r²SCAN predicts that Ta3Co2Au3 (P4/mmm) has a magnetic moment of 0.00 μB per formula unit.